formula; space group; theory; calculated optical absorption onset relative to Eg [eV]; E_onset (direct absorption, α = 10/μm) [eV]; direct absorption coefficient at 589 nm [per μm]; photovoltaic efficiency limit of a 0.5 μm film from direct optical transitions [%]
Ca2Fe3O8; P-1; r2SCAN+U shifted to the HSE06 gap; 0.44; 2.84; 0.00; 10.4